Simulation summary

* triclinic Au<sub>4</sub>In<sub>2</sub>Ge (P-1, no. 2): r2SCAN electronic density of states N(E<sub>F</sub>) with SO coupling 0.34 per eV per atom
* tetragonal Cd<sub>2</sub>LaInSi (I4mm, no. 107): PBEsol E<sub>form</sub> -0.3 eV atom⁻¹
* rhombohedral Tl<sub>2</sub>AgSn<sub>3</sub>S<sub>8</sub> (R3m, no. 160): r2SCAN+rVV10 site-projected magnetic moment of Ag 0.24 Bohr magnetons
* orthorhombic BaSrMgP<sub>2</sub> (Cmc2<sub>1</sub>, no. 36), holes: HSE06 + SOC thermopower S with 1e+18 carriers/cm³ at 300 K 483 μV/K, thermopower S with 1e+19 carriers/cm³ at 300 K 290 μV/K, thermopower S with 1e+20 carriers/cm³ at 300 K 133 μV/K, thermopower S with 1e+21 carriers/cm³ at 300 K 55 μV/K
* cubic PaPt<sub>5</sub> (F-43m, no. 216), (111) slab, Pt-terminated, with Pt and Pa beneath: r2SCAN work function 5.2 eV
* Na3Fe2(PO4)3 (C2/c): r2SCAN+U shifted to the HSE06 gap static refractive index n(0) 1.71, ion-clamped dielectric constant 2.92, refractive index at 589 nm 1.75, zero-frequency electronic birefringence Δn(0) 0.032, 589 nm birefringence 0.039, ν<sub>d</sub> 22
* rhombohedral In<sub>3</sub>Te (R-3m, no. 166): r2SCAN+rVV10 real part of the dielectric function at 633 nm -15, absorptive part ε<sub>2</sub> of the complex permittivity for 633 nm light 27
* rhombohedral Y<sub>3</sub>MgPd<sub>8</sub> (R3m, no. 160): r2SCAN density of states at the Fermi level 0.36 per eV per atom
* triclinic C<sub>24</sub>H<sub>22</sub>Br<sub>6</sub>N<sub>4</sub>O<sub>2</sub>Pt (P-1, no. 2): r2SCAN+rVV10 carbon 2p occupation number per atom 2.7, carbon 2p band centre (filled states only, valence band top at zero) -5.05 eV, oxygen 2p occupation number per atom 5.0, oxygen 2p band centre (filled states only, valence band top at zero) -3.84 eV, bromine 4p occupation number per atom 5.4, bromine 4p band centre (filled states only, valence band top at zero) -1.14 eV
* monoclinic MgCu<sub>2</sub>SiTe<sub>3</sub>S (Pc, no. 7): M06-SX calculated E<sub>g</sub>^dir 1.948 eV, median optical transition energy E<sub>med</sub> 5.402 eV
* monoclinic KLaPdO<sub>3</sub> (C2/m, no. 12), holes: HSE06 + SOC thermopower S with 1e+18 carriers/cm³ at 300 K 733 μV/K, thermopower S with 1e+19 carriers/cm³ at 300 K 535 μV/K, thermopower S with 1e+20 carriers/cm³ at 300 K 339 μV/K, thermopower S with 1e+21 carriers/cm³ at 300 K 159 μV/K
* BaFePdP2 (F222): PBEsol+DMFT largest paramagnetic-state d-shell local moment at long times 1.160 Bohr magnetons, largest equal-time local magnetic moment of any d shell 2.039 Bohr magnetons, mass enhancement factor 2.288
* glassy Si<sub>32</sub>Ge<sub>25</sub>Se<sub>43</sub>: r2SCAN+rVV10 (remark: a learned potential made the glass) harmonic specific heat at 500 K 0.392 J/(g K), harmonic specific heat at 600 K 0.396 J/(g K)
* tetragonal CaAlGa<sub>3</sub> (I-4m2, no. 119): PBEsol (remark: without LO-TO splitting) maximum zone-center phonon frequency (no LO-TO splitting) 271 cm^-1
* hexagonal BaCo<sub>3</sub>Pb<sub>2</sub> (P6/mmm, no. 191): PBEsol elastic modulus C<sub>33</sub> 170.6 GPa, elastic modulus C<sub>44</sub> 52.58 GPa, frequency of the highest optical mode at Γ in the computed cell 235.1 cm^-1, Poisson's ratio (Voigt–Reuss–Hill average) 0.273, polycrystalline longitudinal sound velocity 3.877 km s⁻¹, isotropic aggregate V<sub>S</sub> 2.167 km s⁻¹
* hexagonal Na<sub>6</sub>MgS<sub>4</sub> (P6<sub>3</sub>mc, no. 186), V<sub>Na</sub>, multiplicity 6, Wyckoff letter c, fractional position 0.47, 0.53, 0.33: r2SCAN with HSE06 band edges (remark: further charges may be stable) zero-phonon line for electron capture in charge state 0 2.47 eV, Franck–Condon relaxation energy on electron trapping by the 0 charge state 0.95 eV, mean energy of the phonons coupled to electron capture by a center of charge 0 27 meV, lower limit of the Huang-Rhys parameter for electron capture at q = 0 35.1, classical CC-diagram barrier to nonradiative electron trapping by a defect of charge 0 0.60 eV, peak emission energy E<sub>em</sub> for electron capture at charge 0 (if radiative) 1.52 eV